According to r2SCAN+rVV10, PtIrTe6 [R-3] has a platinum 5d density of states at the Fermi energy per eV per platinum atom of 0.14, an iridium 5d density of states at the Fermi energy per eV per iridium atom of 0.25, a tellurium 5s density of states at the Fermi energy per eV per tellurium atom of 0.021 and a tellurium 5p density of states at the Fermi energy per eV per tellurium atom of 0.37. According to r²SCAN, Zr2CoNi [P-1] has a zirconium 4d density of states at the Fermi energy per eV per zirconium atom of 0.93, a cobalt 3d density of states at the Fermi energy per eV per cobalt atom of 0.56 and a nickel 3d density of states at the Fermi energy per eV per nickel atom of 0.31.